First-principles data

* Au (001) on HfO<sub>2</sub> (110) (polar orthorhombic hafnia type): r2SCAN+rVV10 (remark: this method failed a lab check: a work of adhesion's change between two substrates) work of separation (WoS) 1.14 J m-2, W<sub>ad</sub> (capped at 2γ_metal) 1.14 J m-2, contact angle θ 101 °
* orthorhombic BaNb<sub>2</sub>O<sub>6</sub> (010) on orthorhombic Sc<sub>2</sub>S<sub>3</sub> (001): r2SCAN+rVV10 work of interfacial separation 0.96 J m-2, minimum interfacial distance 2.02 angstrom, interfacial dipole -1.02 eV
* SrPd<sub>2</sub>Bi (R-3m): r2SCAN+rVV10 L* 74, CIELAB a* 3, CIE b* 19, CIELAB chroma C* 19
* Cs<sub>2</sub>RbBi<sub>2</sub>Cl<sub>9</sub> (P321): r2SCAN+rVV10 Bi 6p electron count per atom (filled states) 1.9, Cl 3p electron count per atom (filled states) 5.5, chlorine 3p band centre (filled states only, valence band top at zero) -1.92 eV